DFT results

Formula; Symmetry; Theory; Average Bader charge of Ca [e]; Average Bader charge of Cu [e]; Average Bader charge of Al [e]
Ca2Cu2Al3; C2/m; r2SCAN; 1.32; -1.92; 0.41